First-principles data

rhombohedral InGaPSb (R3m, No. 160), uniaxial [0001] strain of +1.2%; HSE06; volume per atom 27.6 Å^3/atom
rhombohedral Y$_{4}$Ti$_{3}$GeO$_{14}$ (R$\bar{3}$m, No. 166), Zr-for-Y substitution, 3a site (0, 0, 0), most favorable growth conditions for the defect; r2SCAN with HSE06 band edges (remark: further charges may be stable); defect formation energy at mid-gap -0.12 eV
rhombohedral Cs$_{4}$BeSb$_{2}$ (R$\bar{3}$m, No. 166); r2SCAN + spin-orbit coupling; r2SCAN gap with SOC 1.49 eV
monoclinic Ga$_{4}$TeS$_{3}$ (Cm, No. 8), Se-for-S substitution (site 1 of 3), 1 of 12 replaced; rVV10; ΔE$_{sub}$ 0.29 eV